DFT-r2SCAN predicts that lithium neodymium silicide (Li$_{2}$Nd$_{2}$Si$_{3}$) (Cmcm, No. 63) has an energy above hull of 0.0 meV/atom, a states at Fermi level of 0.14 per eV per atom, an unenhanced Sommerfeld coefficient of 2.31 mJ/(mol K²) and a density of 4.60 g/cm³.
DFT-r2SCAN predicts that intermetallic Ti$_{4}$TaNb (P$\bar{1}$, No. 2) has an energy above hull of 80 meV/atom, a cohesive energy of 5.44 eV/atom, a states at Fermi level of 1.29 per eV per atom, an unenhanced Sommerfeld coefficient of 18.30 mJ/(mol K²), a density of 7.37 g/cm³ and a formation energy with spin-orbit coupling of 0.076 eV/atom.
DFT-r2SCAN predicts that HoFe5P3 (Pnma) has an energy above hull of 11 meV/atom, a states at Fermi level of 0.46 per eV per atom, an unenhanced Sommerfeld coefficient of 9.72 mJ/(mol K²), a density of 7.51 g/cm³ and a net moment without 4f moments of 0.00 μB per formula unit.
DFT-r2SCAN gives intermetallic Au$_{3}$InSn (Pmmn, No. 59) an energy above hull of 26 meV/atom, a cohesive energy of 3.33 eV/atom, a states at Fermi level of 0.37 per eV per atom, an unenhanced Sommerfeld coefficient of 4.40 mJ/(mol K²), a density of 12.88 g/cm³ and a formation energy with spin-orbit coupling of -0.145 eV/atom.
r²SCAN+rVV10 gives barium nickel palladium antimonide (Ba$_{2}$NiPdSb$_{2}$) (P$\bar{6}$m2, No. 187) an energy above hull of 81 meV/atom, a cohesive energy of 4.08 eV/atom, a states at Fermi level of 0.62 per eV per atom, an unenhanced Sommerfeld coefficient of 8.76 mJ/(mol K²), a density of 6.56 g/cm³ and a formation energy with spin-orbit coupling of -0.850 eV/atom.
DFT-r2SCAN gives intermetallic Co$_{2}$PdPt$_{6}$ (C2/m, No. 12) an energy above hull of 39 meV/atom, a cohesive energy of 5.38 eV/atom, a states at Fermi level of 0.90 per eV per atom, an unenhanced Sommerfeld coefficient of 19.08 mJ/(mol K²), a density of 17.73 g/cm³ and a formation energy with spin-orbit coupling of -0.077 eV/atom.
r²SCAN+rVV10 gives RaPa2S5 (I4/mcm) an energy above hull of 0.0 meV/atom, a cohesive energy of 5.94 eV/atom, a states at Fermi level of 0.21 per eV per atom, an unenhanced Sommerfeld coefficient of 3.92 mJ/(mol K²), a density of 7.10 g/cm³ and a formation energy with spin-orbit coupling of -2.104 eV/atom.
DFT-r2SCAN predicts that intermetallic Ni$_{3}$Pt (Pmmm, No. 47) has an energy above hull of 34 meV/atom, a cohesive energy of 4.97 eV/atom, a states at Fermi level of 1.22 per eV per atom, an unenhanced Sommerfeld coefficient of 11.48 mJ/(mol K²), a density of 12.93 g/cm³ and a formation energy with spin-orbit coupling of -0.054 eV/atom.